Ti₅Cu(100) (space group Cmmm), 4.0 Å film by PBEsol -> surface energy 1.80 J/m^2
Na₂CeCu₂Se₄ (space group C2/m) by r2SCAN -> energy above hull (E_hull) 6 meV atom⁻¹, E_coh per atom 3.86 eV atom⁻¹, crystallographic density D_x 5.12 g cm⁻³